{"compound": "CaInNbO5", "space_group": "C2/c", "system": "electrons", "method": "HSE06 + SOC", "maximum PF/τ at 300 K [×10¹⁰ W/(m K² s)]": 3.7, "maximum PF/τ at 600 K [×10¹⁰ W/(m K² s)]": 12, "maximum PF/τ at 900 K [×10¹⁰ W/(m K² s)]": 22}
{"compound": "clinopyroxene MgGeO3", "space_group": "C2/c, monoclinic", "system": "holes", "method": "HSE06 + SOC", "maximum PF/τ at 300 K [×10¹⁰ W/(m K² s)]": 15, "maximum PF/τ at 600 K [×10¹⁰ W/(m K² s)]": 34, "maximum PF/τ at 900 K [×10¹⁰ W/(m K² s)]": 40}
{"compound": "NaHoSe2 (sodium holmium selenide)", "space_group": "R-3m, rhombohedral", "system": "holes", "method": "r2SCAN + SOC", "peak τ-scaled power factor σS²/τ at 300 K under the constraint abs(S) ≥ 100 μV K⁻¹ [×10¹⁰ W/(m K² s)]": 5.7}
{"compound": "K2NaAlP2", "space_group": "Ibam", "system": "electrons", "method": "HSE06 + SOC", "maximum PF/τ at 300 K [×10¹⁰ W/(m K² s)]": 7.5, "maximum PF/τ at 600 K [×10¹⁰ W/(m K² s)]": 23, "maximum PF/τ at 900 K [×10¹⁰ W/(m K² s)]": 40}
{"compound": "low-cristobalite AlPO4", "space_group": "C2221, orthorhombic", "system": "holes", "method": "r2SCAN + SOC", "maximum PF/τ at 300 K [×10¹⁰ W/(m K² s)]": 13, "maximum PF/τ at 600 K [×10¹⁰ W/(m K² s)]": 27, "maximum PF/τ at 900 K [×10¹⁰ W/(m K² s)]": 30}
{"compound": "ordered CuGa0.5Al0.5Te2", "space_group": "I-42m, tetragonal", "system": "electrons", "method": "r2SCAN + SOC", "remark": "The undoped crystal's own electrons and holes change the coefficient by 10 μV/K or more up to 10¹⁸ per cm³ at 600 K and up to 10¹⁹ at 900 K, and the second set's often at heavier doping and lower temperature too. Those values hang on the gap, and on giving electrons and holes the same relaxation time. r2SCAN usually makes a gap too narrow. HSE06 gives these bands a gap of 0.88 eV", "maximum PF/τ at 300 K [×10¹⁰ W/(m K² s)]": 4.1, "maximum PF/τ at 600 K [×10¹⁰ W/(m K² s)]": 14, "maximum PF/τ at 900 K [×10¹⁰ W/(m K² s)]": 29}
{"compound": "BaBiO5As", "space_group": "P-1, triclinic", "system": "electrons", "method": "HSE06 + SOC", "maximum PF/τ at 300 K [×10¹⁰ W/(m K² s)]": 8.8, "maximum PF/τ at 600 K [×10¹⁰ W/(m K² s)]": 17, "maximum PF/τ at 900 K [×10¹⁰ W/(m K² s)]": 20}
{"compound": "B-Nb2O5", "system": "electrons", "method": "r2SCAN + SOC", "maximum PF/τ at 300 K [×10¹⁰ W/(m K² s)]": 14, "maximum PF/τ at 600 K [×10¹⁰ W/(m K² s)]": 37, "maximum PF/τ at 900 K [×10¹⁰ W/(m K² s)]": 51}
{"compound": "La3SbN2", "space_group": "Pmmn, orthorhombic", "system": "electrons", "method": "r2SCAN + SOC", "remark": "The undoped crystal's own electrons and holes change the coefficient by 10 μV/K or more up to 10¹⁸ per cm³ at 300 K, up to 10¹⁹ at 600 K and up to 10²⁰ at 900 K, and the second set's often at heavier doping and lower temperature too. Those values, of which some even have their sign reversed, hang on the gap, and on giving electrons and holes the same relaxation time. r2SCAN usually makes a gap too narrow. HSE06 gives these bands a gap of 0.25 eV", "maximum PF/τ at 300 K [×10¹⁰ W/(m K² s)]": 3.1, "maximum PF/τ at 600 K [×10¹⁰ W/(m K² s)]": 8.1, "maximum PF/τ at 900 K [×10¹⁰ W/(m K² s)]": 15}
{"compound": "La4N2Te2Se", "space_group": "C2/m, monoclinic", "system": "holes", "method": "r2SCAN + SOC", "remark": "The undoped crystal's own electrons and holes change the coefficient by 10 μV/K or more up to 10¹⁸ per cm³ at 900 K, and the second set's often at heavier doping and lower temperature too. Those values hang on the gap, and on giving electrons and holes the same relaxation time. r2SCAN usually makes a gap too narrow. HSE06 gives these bands a gap of 1.21 eV", "maximum PF/τ at 300 K [×10¹⁰ W/(m K² s)]": 6.0, "maximum PF/τ at 600 K [×10¹⁰ W/(m K² s)]": 16, "maximum PF/τ at 900 K [×10¹⁰ W/(m K² s)]": 26}
{"compound": "Zn3Sb4O6F6", "space_group": "I-43m, cubic", "system": "electrons", "method": "r2SCAN + SOC", "maximum PF/τ at 300 K [×10¹⁰ W/(m K² s)]": 6.2, "maximum PF/τ at 600 K [×10¹⁰ W/(m K² s)]": 17, "maximum PF/τ at 900 K [×10¹⁰ W/(m K² s)]": 30}
{"compound": "MgPtF6 (magnesium platinum fluoride)", "space_group": "R-3, rhombohedral", "system": "holes", "method": "r2SCAN + SOC", "remark": "The holes are so heavy that they may hop rather than move in bands, which the calculation assumes", "maximum PF/τ at 300 K [×10¹⁰ W/(m K² s)]": 7.2, "maximum PF/τ at 600 K [×10¹⁰ W/(m K² s)]": 4.9, "maximum PF/τ at 900 K [×10¹⁰ W/(m K² s)]": 3.6}
{"compound": "6H-SiC", "space_group": "P63mc", "system": "electrons", "method": "HSE06 + SOC", "maximum PF/τ at 300 K [×10¹⁰ W/(m K² s)]": 16, "maximum PF/τ at 600 K [×10¹⁰ W/(m K² s)]": 40, "maximum PF/τ at 900 K [×10¹⁰ W/(m K² s)]": 67}
{"compound": "BaLaAuS3 (barium lanthanum gold sulfide)", "space_group": "Cmcm, orthorhombic", "system": "electrons", "method": "HSE06 + SOC", "maximum PF/τ at 300 K [×10¹⁰ W/(m K² s)]": 5.5, "maximum PF/τ at 600 K [×10¹⁰ W/(m K² s)]": 17, "maximum PF/τ at 900 K [×10¹⁰ W/(m K² s)]": 30}
{"compound": "PtSO4", "space_group": "P42/m, tetragonal", "system": "electrons", "method": "r2SCAN + SOC", "remark": "The electrons are so heavy that they may hop rather than move in bands, which the calculation assumes", "maximum PF/τ at 300 K [×10¹⁰ W/(m K² s)]": 9.4, "maximum PF/τ at 600 K [×10¹⁰ W/(m K² s)]": 12, "maximum PF/τ at 900 K [×10¹⁰ W/(m K² s)]": 11}
{"compound": "Pb2HgO2Cl2", "space_group": "C2/m", "system": "electrons", "method": "HSE06 + SOC", "maximum PF/τ at 300 K [×10¹⁰ W/(m K² s)]": 6.9, "maximum PF/τ at 600 K [×10¹⁰ W/(m K² s)]": 22, "maximum PF/τ at 900 K [×10¹⁰ W/(m K² s)]": 37}